Compound; Symmetry; Case; Method; Remark; Result
Mo2W5; R-3m; -; EAM (force field); -; incompressibility 294 GPa
ScCu3 intermetallic; Pmmn; -; r²SCAN; -; "⟨q_Bader⟩(Sc) 1.56 e; ⟨q_Bader⟩(Cu) -0.52 e"
barium tantalum fluoride (BaTa2F6); P-31m; same cell size and shape as BaV2F6; SevenNet-l3i5 (machine-learned potential); -; frequency of the lowest Γ-point optical mode (negative values denote imaginary frequencies) -151.5 cm⁻¹
cesium hydrogen monofluorophosphate (CsHPO3F); P-1; -; r²SCAN; -; "stiffness matrix element C44 5.2 GPa; stiffness matrix element C55 10.4 GPa; stiffness matrix element C66 5.6 GPa; stiffness matrix element C14 -1.8 GPa; stiffness matrix element C15 -1.2 GPa; stiffness matrix element C16 0.9 GPa"
Au3F8; P21/c; -; r2SCAN+rVV10; without LO-TO splitting; top zone-centre optical mode 618 cm⁻¹
BaZrSi2O7; P2_1/c; -; r²SCAN; -; "per-axis rms displacement of Ba atoms from equilibrium at 298 K 0.091 Å; per-axis rms displacement of Zr atoms from equilibrium at 298 K 0.064 Å; per-axis rms displacement of Si atoms from equilibrium at 298 K 0.067 Å; per-axis rms displacement of O atoms from equilibrium at 298 K 0.092 Å"
TiNbFe4 intermetallic; F-43m; (100) surface, a half layer of Ti termination above 2 Fe; r²SCAN; -; direction-averaged surface stress (tensile positive) 1.5 N/m
VP2O7; P-1; -; r2SCAN+U; -; "average volume of vanadium atoms by Bader partitioning 6.7 Å3; average volume of phosphorus atoms by Bader partitioning 2.8 Å3; average volume of oxygen atoms by Bader partitioning 15.6 Å3"
Mn2FeB2; P4/mbm; (101) surface, 9.0 Å film; BEEF-vdW; -; work function φ 4.50 eV
BaCu2Ga intermetallic; R-3m; -; r²SCAN; -; room-temperature resistivity 22.0 uOhm cm
Heusler Co2NbAl; Fm-3m; (100) surface, a half layer of Co termination above NbAl; r²SCAN; -; specific surface energy 3.07 J m⁻²
NaBr (100) [Fm-3m]/Ca2AsI (10-14) [R-3m] heterointerface; -; -; r2SCAN+rVV10 with HSE06 band edges; -; "hole barrier from the film into the substrate -3.02 eV; electron barrier from the substrate into the film 0.218 eV"